* MgIn4GeSe8 [R3m]: r2SCAN+rVV10 elastic shear modulus 16.7 GPa, Young's modulus (Y) 45.9 GPa, Poisson ratio (ν) 0.37, density ρ 5.42 g/cm3, hydrostatic bulk modulus 58.7 GPa, universal elastic anisotropy (A_U) 2.2